Computed values

With r2SCAN+rVV10, we obtain for a (101)-oriented Sc4AsTe4 surface [No. 12] (terminated by ScTe2 (out of Sc4AsTe4), with Sc3AsTe2 (out of Sc4AsTe4) and Sc4AsTe4 beneath) an azimuthally averaged tensile surface stress of 0.0 N/m.
Calculations on a (114)-oriented La4ZnGa3 surface [No. 139] (La4ZnGa3-terminated, with La4ZnGa3 beneath) with DFT (r2SCAN) yield an azimuthally averaged tensile surface stress of 1.3 N/m.
With DFT (r2SCAN), we obtain for a (001)-oriented SrAg2Sn2 surface [No. 139] (terminated by a half-occupied layer of Sr, with Sn beneath) an azimuthally averaged tensile surface stress of 0.2 N/m.
Calculations on a (0001)-oriented Ti2N2S surface [No. 194] (terminated by a half-occupied layer of S, with Ti beneath) with DFT (r2SCAN) yield an azimuthally averaged tensile surface stress of 0.3 N/m.
Calculations on a (10-10)-oriented FeWN2 surface [No. 194] (N-terminated, with FeW beneath) with DFT (r2SCAN) yield an azimuthally averaged tensile surface stress of 4.7 N/m.
With DFT (r2SCAN), we obtain for the (101) surface of stannite CuZn2GaSe4 [I-42m] (ending in half a plane of Cu over Se) an azimuthally averaged tensile surface stress of -0.1 N/m.
With r2SCAN+U, we obtain for a (100)-oriented NiTi2O5 surface [No. 63] (NiTi2O5-terminated, with NiTi2O5 beneath) an azimuthally averaged tensile surface stress of 1.8 N/m.
With DFT (r2SCAN), we obtain for the (10-11) surface of Li13Sn5 [P-3m1] (ending in half a plane of Sn over Li, Li, Li, Li, Sn, Li, Li and Sn) an azimuthally averaged tensile surface stress of 0.2 N/m.
Calculations on a (20-1)-oriented Nb2VC2 surface [No. 12] (Nb-terminated, with NbC2 beneath) with DFT (r2SCAN) yield an azimuthally averaged tensile surface stress of 3.6 N/m.
With r2SCAN+rVV10, we obtain for a (100)-oriented Ge2SbS3 surface [No. 11] (S-terminated, with Ge beneath) an azimuthally averaged tensile surface stress of 0.6 N/m.
With r2SCAN+rVV10, we obtain for a (041)-oriented Sr2Au2Bi surface [No. 65] (Au-terminated, with Sr2Bi beneath) an azimuthally averaged tensile surface stress of 0.7 N/m.
Calculations on a (100)-oriented Eu2CdAs2 surface [No. 36] (Eu2CdAs2-terminated, with Eu2CdAs2 beneath) with r2SCAN+rVV10 yield an azimuthally averaged tensile surface stress of 0.3 N/m.
Calculations on a (001)-oriented YAuAl surface [No. 62] (Al-terminated, with Au beneath) with DFT (r2SCAN) yield an azimuthally averaged tensile surface stress of 1.5 N/m.
With r2SCAN+U, we obtain for the (01-1) surface of Na2Ni(SeO4)2·2H2O [P-1] (ending in Na over H) an azimuthally averaged tensile surface stress of -0.3 N/m.
With DFT (r2SCAN), we obtain for a (011)-oriented Sc5As4Se surface [No. 71] (terminated by a half-occupied layer of Se, with Sc beneath) an azimuthally averaged tensile surface stress of 0.7 N/m.
With DFT (r2SCAN), we obtain for the (001) surface of YAu2GaAl [P4/nmm] (ending in half a plane of Au over Ga) an azimuthally averaged tensile surface stress of 1.2 N/m.
With r2SCAN+rVV10, we obtain for a (010)-oriented In4Te3Se surface [No. 13] (In2Te2-terminated, with In2TeSe beneath) an azimuthally averaged tensile surface stress of 1.1 N/m.
With DFT (r2SCAN), we obtain for a (100)-oriented MgPt5Ge surface [No. 123] (terminated by a half-occupied layer of MgPt2, with Pt3Ge beneath) an azimuthally averaged tensile surface stress of 1.8 N/m.
Calculations on a (001)-oriented LaMgPdGe2 surface [No. 119] (terminated by a half-occupied layer of La, with Ge beneath) with DFT (r2SCAN) yield an azimuthally averaged tensile surface stress of 1.1 N/m.
With DFT (r2SCAN), we obtain for a (101)-oriented Mg3Ag4 surface [No. 139] (terminated by a half-occupied layer of Mg, with Mg and Ag beneath) an azimuthally averaged tensile surface stress of 1.4 N/m.
Calculations on a (001)-oriented matlockite-type samarium oxychloride surface (Cl-terminated, with Sm beneath) with DFT (r2SCAN) (remark: 4f levels left out) yield an azimuthally averaged tensile surface stress of 1.9 N/m.
Calculations on a (0001)-oriented C40 vanadium disilicide surface [No. 180] (VSi2-terminated, with VSi2 beneath) with DFT (r2SCAN) yield an azimuthally averaged tensile surface stress of 3.4 N/m.
Calculations on a (021)-oriented Ca2AuN surface [No. 63] (CaAu-terminated, with N beneath) with DFT (r2SCAN) yield an azimuthally averaged tensile surface stress of 0.6 N/m.
Calculations on the (100) surface of CeN [Fm-3m] (ending in CeN over CeN) with DFT (r2SCAN) yield an azimuthally averaged tensile surface stress of 1.2 N/m.